Within r²SCAN, a vacancy on the oxygen sublattice neighboring a carbon-for-oxygen substitution in baddeleyite (ZrO2) is found to have a metastable transition level above valence band (+5/+4) of 1.83 eV, a metastable transition level above valence band (+4/+3) of 1.76 eV, a metastable transition level above valence band (+3/+2) of 2.15 eV, a metastable transition level above valence band (+2/+1) of 1.76 eV and a metastable transition level above valence band (+1/0) of 1.54 eV.